First-principles data

Task: estimate the r2SCAN meta-GGA result for TiPdPt4 [No. 65].
Answer: first-neighbor distance r(Ti–Pt) 2.69 Å and first-neighbor distance r(Pd–Pt) 2.72 Å